DFT results

Task: estimate the DFT-r2SCAN result for Ca3Tl5 in Cmcm.
Answer: ⟨ε_2^inter⟩ (800–2500 nm) 67

Task: estimate the r2SCAN+SOC result for the (110) surface of TiAgZnIn in P4mm (4.2 Å film).
Answer: D(E) averaged from about 0.2 eV below to about 0.2 eV above E_F 0.939 states/eV per atom